* Na5LiC6 in Imm2: PBEsol unit cell volume (Z = 2) 397.2 Å³, volume per atom 16.55 Å³
* GaIr7 in Fm-3m: r2SCAN volume of the unit cell (32 atoms) 453.5 Å³, volume per atom 14.17 Å³
* AlAgTa2 in I4/mmm: PBEsol unit cell volume 133.0 Å³, number of formula units Z 2, volume per atom 16.63 Å³
* Pb7Fe7F34 in C2/m: HSE06 (remark: not the ground state) cell volume V 1410 Å³, number of formula units Z 2
* BeZn3Se4 in P-43m: r2SCAN+D4 volume of the unit cell 168.1 Å³, number of formula units Z 1
* ZrBr in R-3m: PBE+D3(BJ) volume of the unit cell (hexagonal axes) 294.8 Å³, number of atoms in the cell 12
* Hf3Ni3Sb4 in I-43d: r2SCAN volume of the unit cell (Z = 4) 740.0 Å³, volume per atom 18.50 Å³
* WB4 in P6_3/mmc: optB86b-vdW volume of the conventional unit cell (10 atoms) 83.00 Å³, volume per atom 8.300 Å³